Compound  Space group  Theory  Result
Na₂Ni₃P₂O₁₀H₂  C2/m  r2SCAN+U  conventional cell volume (38 atoms) 387.6 Å³
InBiSe₃  R3m  r2SCAN+rVV10  conventional cell volume (hexagonal axes, 15 atoms) 408.9 Å³; volume per atom 27.26 Å³
ZnNd₂O₄  I4̄m2  r2SCAN meta-GGA  conventional cell volume 196.1 Å³; number of atoms in the cell 14; volume per atom 14.01 Å³
ScY₂LaS₄  P2/m  r2SCAN meta-GGA  conventional cell volume 171.8 Å³; number of atoms in the cell 8
Bi₃Ca₂Sr₃  P6₃/mcm  r2SCAN+rVV10  conventional cell volume (Z = 2) 563.8 Å³
β-Pd₃Mg  -  AM05  conventional cell volume 59.30 Å³; number of formula units Z 1
ZnScPO  R3̄m  DFT (PBEsol)  conventional cell volume (hexagonal axes, 24 atoms) 343.9 Å³; volume per atom 14.33 Å³
Al₂NP  P3m1  DFT (PBE)  conventional cell volume (4 atoms) 61.00 Å³
AlSb  F-43m  DFT (PBE)  conventional cell volume (Z = 4) 240.7 Å³
W4Cr  I4/m  r2SCAN meta-GGA  conventional cell volume 150.8 Å³; number of atoms in the cell 10
InAl₂Co₆Zr₃  Immm  PET-OMat-S (machine-learned potential)  conventional cell volume 346.7 Å³; number of atoms in the cell 24; volume per atom 14.45 Å³
Pd2AuSn6  Immm  r2SCAN meta-GGA  conventional cell volume 423.7 Å³; number of atoms in the cell 18
BeO  P42/mnm  Tersoff (force field)  conventional cell volume 63.47 Å³; number of atoms in the cell 8
PtCo₅WTi  Pmm2  mBEEF  conventional cell volume 92.97 Å³; number of atoms in the cell 8; volume per atom 11.62 Å³
Mg8Cd7ZnO16  P-1  r2SCANh  conventional cell volume (32 atoms) 348.8 Å³
NiAs-type BiPt  P6₃/mmc  r2SCAN meta-GGA  conventional cell volume 92.04 Å³; number of formula units Z 2